Simulation summary

We ran PET-OMAD-S (machine-learned potential) on SnTiBa2O6 [P4/mmm, No. 123] and found that its volume of the conventional unit cell is 133.1 Å³, its number of atoms in the cell is 10 and its volume per atom is 13.31 Å³.

We ran PBE+D3(BJ) on ZrWTe4 [Pmn2_1, No. 31] and found that its volume of the conventional unit cell (12 atoms) is 312.4 Å³.

We ran r²SCAN+rVV10 on NbCsBr3Cl3 [R3m, No. 160] and found that its volume of the conventional unit cell (hexagonal axes) is 838.1 Å³ and its number of formula units Z is 3.

We ran PET-OMAD-S (machine-learned potential) on Y4N3 [I4/mmm, No. 139] and found that its volume of the conventional unit cell (Z = 2) is 231.6 Å³.

When In2Al2PAsSb2 [Cm, No. 8] is calculated with BEEF-vdW, the volume of the conventional unit cell (16 atoms) is 467.6 Å³.

When NaLiTa2O6 [Amm2] is calculated with MACE-MPA-0 (machine-learned potential), the volume of the conventional unit cell is 253.5 Å³ and the number of formula units Z is 2.

We ran r²SCAN on Al2MgBa6 [Immm, No. 71] and found that its volume of the conventional unit cell is 1705 Å³ and its number of formula units Z is 4.

We ran MACE-MPA-0 (machine-learned potential) on ordered Mg0.6Zn0.4O [R-3m, No. 166] and found that its volume of the conventional unit cell (hexagonal axes, 30 atoms) is 295.8 Å³.

We ran r²SCAN on Tl2Si4O9 [P6_3/m, No. 176] and found that its volume of the conventional unit cell is 375.0 Å³, its number of atoms in the cell is 30 and its volume per atom is 12.50 Å³.

We ran GGA-PBEsol on TaYO4 [P2_1, No. 4] and found that its volume of the conventional unit cell (12 atoms) is 140.5 Å³.

When Bi3SbSeTe5 [R3m, No. 160] is calculated with LDA, the volume of the conventional unit cell (hexagonal axes) is 941.0 Å³ and the number of atoms in the cell is 30.

When CdHg4SeTe4 [R3m, No. 160] is calculated with GGA-PBEsol, the volume of the conventional unit cell (hexagonal axes) is 998.5 Å³, the number of atoms in the cell is 30 and the volume per atom is 33.28 Å³.

When As2TeSeS [P1] is calculated with r²SCAN+D4, the volume of the conventional unit cell is 146.7 Å³ and the number of formula units Z is 1.

When CdCu2GeSe3S [Cm, No. 8] is calculated with r²SCAN, the volume of the conventional unit cell (Z = 2) is 355.4 Å³ and the volume per atom is 22.21 Å³.

When P3N3Br4Cl4 [Cm, No. 8] is calculated with r²SCAN+D4, the volume of the conventional unit cell (28 atoms) is 733.0 Å³.

We ran LDA on rutile GeO2 [P4_2/mnm, No. 136] and found that its volume of the conventional unit cell is 54.47 Å³ and its number of atoms in the cell is 6.

When ordered AlAs0.8Sb0.2 [R3m, No. 160] is calculated with LDA, the volume of the conventional unit cell (hexagonal axes, 30 atoms) is 704.5 Å³ and the volume per atom is 23.48 Å³.

When V2LuTl3O8 [P-3m1, No. 164] is calculated with r²SCAN+rVV10, the volume of the conventional unit cell (14 atoms) is 228.3 Å³ and the volume per atom is 16.31 Å³.

When Cd9Cu2La [I4_1/amd, No. 141] is calculated with r²SCAN, the volume of the conventional unit cell (48 atoms) is 986.9 Å³.

We ran rev-vdW-DF2 on MnSbS3 [C2/m] and found that its volume of the conventional unit cell is 418.5 Å³ and its number of atoms in the cell is 20.

When InPdMg5 [P4/mmm, No. 123] is calculated with GGA-PBEsol, the volume of the conventional unit cell (Z = 1) is 146.5 Å³ and the volume per atom is 20.93 Å³.

When wurtzite ZnTe is calculated with bond-order (force field), the volume of the conventional unit cell is 109.6 Å³ and the number of formula units Z is 2.

We ran HSE06 on Sn2AlGaCo4 [Pmmm, No. 47] (remark: doubtful) and found that its volume of the conventional unit cell is 107.7 Å³ and its number of formula units Z is 1.

When Ir2NiSc4 [R-3m, No. 166] is calculated with r²SCAN, the volume of the conventional unit cell (hexagonal axes, 21 atoms) is 384.7 Å³ and the volume per atom is 18.32 Å³.